{"formula": "Sr2Pt4Zn3Ga", "sg": "P-4m2", "xc": "DFT-r2SCAN", "interband ε2 at 3 eV": 9.0, "interband ε2 at 5 eV": 4.7}